Formula  Symmetry  System  Theory  Number of unpaired electrons in the +2 charge state  Number of unpaired electrons in the 0 charge state  Number of unpaired electrons in the -1 charge state  Number of unpaired electrons in the -2 charge state  Number of unpaired electrons in the -4 charge state
CaZr2TeO8  Cmmm  nickel atom occupying a zirconium lattice site  r²SCAN with HSE06 band edges  0.00  0.00  1  2  2